formula	symmetry	functional	remark	result
TiO2	P42/nmc	SevenNet-0 (machine-learned potential)	-	unit cell volume (6 atoms) 60.81 Å³
Y2Cu5Al5	Pmmm	r2SCAN	-	unit cell volume 192.5 Å³; number of atoms in the cell 12; volume per atom 16.04 Å³
CoFe3In3SnO12	Cmc21	r2SCAN+U	-	unit cell volume (80 atoms) 948.0 Å³; volume per atom 11.85 Å³
CsRbK2Ca4As4	I4mm	SevenNet-l3i5 (machine-learned potential)	-	unit cell volume 849.7 Å³; number of formula units Z 2
rhombohedral PbZrO3	R3m	WC	-	unit cell volume (hexagonal axes) 217.9 Å³; number of atoms in the cell 15; volume per atom 14.53 Å³
Ti3Nb2Fe4CuAs5	I-4m2	r2SCAN	-	unit cell volume 450.6 Å³; number of formula units Z 2; volume per atom 15.02 Å³
Cd4ZnSeTe4	Cm	PET-MAD-S 1.6 (machine-learned potential)	-	unit cell volume 648.0 Å³; number of formula units Z 2
TiNi4Al5	P4/mmm	r2SCAN	-	unit cell volume 125.7 Å³; number of atoms in the cell 10
Pd5AuCu8	Amm2	MACE-MPA-0 (machine-learned potential)	doubtful: it relaxed to a cell whose proportions differ from the given one's by over 8%	unit cell volume (28 atoms) 384.2 Å³
WTaAl6	C2/m	PET-OMAD-S (machine-learned potential)	-	unit cell volume 242.8 Å³; number of formula units Z 2; volume per atom 15.17 Å³
CdF2	P42/mnm	r2SCAN	-	unit cell volume (6 atoms) 91.55 Å³; volume per atom 15.26 Å³
Mg4Pt5Cu	P4/mmm	r2SCAN	-	unit cell volume (Z = 1) 150.2 Å³
TiSn(BO3)2	R-3	r2SCAN	-	unit cell volume (hexagonal axes, Z = 3) 333.9 Å³
IrSbTe	P213	optB86b-vdW	-	unit cell volume 268.9 Å³; number of atoms in the cell 12
MgGe3N4	P212121	r2SCAN+rVV10	-	unit cell volume 404.5 Å³; number of atoms in the cell 32
CuCoIn2Se5	P1	r2SCAN+rVV10	-	unit cell volume (Z = 8) 1660 Å³
Cs2Ni3SnF12	R-3m	PBE+U	-	unit cell volume (hexagonal axes) 907.7 Å³; number of atoms in the cell 54
AsSe	R-3m	r2SCAN+rVV10	-	unit cell volume (hexagonal axes) 126.9 Å³; number of formula units Z 3
Zn3BN3	P4/mmm	r2SCAN	-	unit cell volume 72.59 Å³; number of atoms in the cell 7
Ta2Nb4C3	P3m1	SevenNet-0 (machine-learned potential)	-	unit cell volume 128.1 Å³; number of formula units Z 1
CrRuTe3	P2/c	r2SCAN+rVV10	-	unit cell volume (20 atoms) 457.8 Å³
ZrCo2SiGe	I4mm	PBEsol	-	unit cell volume (Z = 6) 408.6 Å³
Cu2FeRh3O7	P-1	r2SCAN+U	-	unit cell volume (26 atoms) 304.7 Å³
ordered Hf0.5Zr1.5PbAs	P3m1	HSE06	-	unit cell volume (8 atoms) 179.9 Å³